Calculated properties

ZnNi4As3 [P-6m2] by DFT-r2SCAN → cell volume V (Z = 1) 111.3 Å³